Computed values

Bi8Sc7Ir(BO3)16 in R-3 by r²SCAN => bulk modulus 154 GPa
CoNiSiTi in #216 by r²SCAN => volume 11.8 Å³/atom